Calculated properties

[r2SCAN] Ce3Ni2B2N3 in I4/mmm, (103) surface, ending in Ce over Ni: work function Φ = 2.83 eV
[r2SCAN] O1 Pb1 Y2(001) surface in P4/nmm: work function Φ = 3.69 eV
[SCAN] WReSe4, sheet: work function Φ = 4.36 eV
[r2SCAN] Ag4 Sc1(101) surface in I4/m, outermost layer Ag, subsurface Ag and Sc: work function Φ = 4.23 eV